First-principles data

hybrid DFT (HSE06) predicts that BaDy2NiO5 in Immm has a cell volume of 244.3 Å³ and a number of formula units Z of 2.

DFT (PBEsol) predicts that CdHgZn$_{2}$S$_{3}$Se in Cm has a cell volume of 364.4 Å³ and a number of formula units Z of 2.